{"compound": "(001) HfNi surface", "space_group": "Pnma", "system": "NSP calculation", "method": "DFT (r2SCAN)", "work function [eV]": 3.99}
{"compound": "PtSe4", "space_group": "P2_1/c", "method": "r2SCAN+rVV10", "ρ × λ (worst axis) [×10⁻¹⁶ Ω m²]": 82.3}